cryolite-type LuNa$_3$F$_6$; HSE06, on the structure from r²SCAN, of the electrons alone, at long wavelengths; n (HSE06): 1.378; Δn (HSE06): 0.010
Rb3VO4 (I-42m); DFT-HSE06; computed VBM–CBM gap: 5.02 eV
barium copper oxide BaCu$_2$O$_2$ (I4$_1$/amd, tetragonal); DFT-HSE06; formation enthalpy: -1.42 eV atom⁻¹
ThYC$_2$N (Cm, monoclinic); DFT-r2SCAN; formation enthalpy: -0.91 eV atom⁻¹
HCl (P6$_3$/m, hexagonal), element: Cl; PBE+D3; Cl EFG V$_{zz}$: 29.52 10²¹ V/m²; Cl quadrupolar asymmetry parameter η$_Q$: 0.17; ³⁵Cl quadrupolar coupling constant C$_Q$: 58.32 MHz; pure quadrupole resonance frequency of ³⁵Cl: 29.29 MHz
indium aluminum nitride InAlN$_2$ (R3m, rhombohedral), -0.5% biaxial strain parallel to (0001); PET-MAD-S 1.6 (machine-learned potential); strain energy E$_s$: 0.738 meV/atom; mean in-plane stress (negative in compression): -1.851 GPa
LiBr (F-43m); r²SCANh; computed minimum vertical gap between the valence and conduction bands: 6.28 eV; ρ$_{calc}$: 2.89 g/cm^3; decomposition energy (negative if stable): -944 meV/atom; vs observed: LiBr (Fm-3m): density = 3464 kg/m³, or 3.464 g/cm³ (298 K); LiBr (rock salt, Fm-3m): band gap = 7.6 eV (mostly low-temperature values)
SnGeO$_4$ (Cmmm, orthorhombic); DFT-r2SCAN; formation enthalpy: -1.86 eV atom⁻¹
HfNbAl6 (Cmmm); PET-OMAD-S (machine-learned potential); formation enthalpy: -0.39 eV atom⁻¹
intermetallic TiCoCu$_2$ (P4mm, tetragonal); LDA (VWN); average band velocity magnitude at E$_F$: 2.867 10⁵ m/s
Ga$_2$SeS (Pnma, orthorhombic); DFT-HSE06; computed VBM–CBM gap: 2.12 eV
RuBr2F (Immm); DFT-r2SCAN; photon-energy span of the optically clear window above the lowest-lying plasmon mode: 1.04 eV; hyperbolic bandwidth: 0.77 eV; chroma C*: 4; CIELAB L*: 53; a* (+ red, − green): -2; b* value: 3
intermetallic CoNiAl$_2$ (P4/mmm, tetragonal), spin-restricted; DFT-r2SCAN; average volume per atom: 11.5 Å3/atom
barium mercury tungsten oxide Ba$_2$HgWO$_6$ (Fm$\bar{3}$m, cubic); a calculation of effective masses (r²SCAN on HSE06's structure, without spin-orbit coupling); ⟨m$_h$*⟩: 0.64 m0; electron DOS mass: 0.75 m0; electron effective mass in the lightest direction: 0.37 m0; maximum directional electron effective mass: 0.37 m0; splitting between the lowest and next conduction bands at the conduction band minimum: 0.41 eV; hole density-of-states effective mass: 7.60 m0
silver copper selenide AgCuSe (C2/m, monoclinic); r²SCAN+rVV10; ρ$_{calc}$: 8.07 g/cm^3; decomposition energy (negative if stable): 46 meV/atom; cohesive energy E$_c$: 3.43 eV atom⁻¹; density of states at the Fermi level: 0.07 per eV per atom; vs observed: AgCuSe (eucairite): density = 7.7 g/cm³
intermetallic YNb$_4$TcRu$_4$ (P4/mmm, tetragonal); DFT-r2SCAN; formation enthalpy: -0.34 eV atom⁻¹
NbOBrF2 (Cm); r²SCAN+rVV10; E$_{exfol}$: 11.4 meV/Å^2; EA of the isolated monolayer: 5.85 eV
Hf2Cd (I4/mmm); PET-OMAD-S (machine-learned potential); formation enthalpy: -0.11 eV atom⁻¹
Sn(OH)Cl (C2/m); r²SCAN+rVV10; average volume per atom: 17.1 Å3/atom
4H-SiC, doped with 10^18.8 cm⁻³ Al and 10^17.2 cm⁻³ Sn, grown at 1950 °C with anion share 0.4 and 10^−1 bar of hydrogen; VASP (PBEsol) (remark: hydrogen from H2 or its compound with the anion, whichever gives it the lower chemical potential; in holes, at the solubility limit); log10 doping limit (cm⁻³): 20.34
intermetallic Os$_5$Al$_4$ (I4/mmm, tetragonal); DFT-r2SCAN; net magnetic moment μ: 0.00 μB per atom
MnFeO$_4$H (P2$_1$, monoclinic); r²SCAN+U; ρ$_{calc}$: 4.80 g/cm^3
tantalum niobium vanadium oxide TaNb$_2$VO$_{10}$ (P4mm, tetragonal); DFT-PBE; computed direct band gap: 0.192 eV
intermetallic TaPt$_2$Al (P4/mmm, tetragonal); MACE-MPA-0 (machine-learned potential); lowest zone-center optical phonon frequency (negative if imaginary): 75.63 cm⁻¹
lanthanum lutetium yttrium oxide La$_3$Lu$_4$YO$_{12}$ (Pm, monoclinic); DFT-r2SCAN; average volume per atom: 14.3 Å3/atom
Ruddlesden-Popper TiSr$_2$O$_4$, external pressure of 8 GPa; DFT-PBEsol; volumetric change: -4.984 %
sodium tungsten fluoride NaWF$_6$ (C2/m, monoclinic), element: K; derived from the filling of voids (a learned potential's choice of filling); theoretical specific capacity for potassium insertion: 74 mAh/g
CaPo$_6$Te$_2$ (P4/nmm, tetragonal); DFT-r2SCAN; computed VBM–CBM gap: 0.00 eV
nickel silicide NiSi$_2$ (Fm$\bar{3}$m, cubic), uniaxial strain ε = -0.75% along [001]; PET-OMat-S (machine-learned potential); strain energy E$_s$: 0.187 meV/atom; uniaxial stress (tension positive): -0.605 GPa
alpha-TeO$_2$; G0W0@r²SCAN, before the exciton; computed E$_g$ (G0W0, no excitonic correction): 4.59 eV
scandium chromium iron silicide Sc$_2$CrFeSi$_2$ (P2$_1$/m, monoclinic), double counting: fixed, kelvin: 600; PBEsol+DMFT at 600 K with a fixed double counting, paramagnetic; paramagnetic DMFT band gap: 0.0 eV; long-time local moment from DMFT: 2.4 μ_B; instantaneous local moment from dynamical mean-field theory: 3.03 μ_B
iridium indium antimonide IrInSb (F$\bar{4}$3m, cubic); DFT-r2SCAN; average volume per atom: 21.5 Å3/atom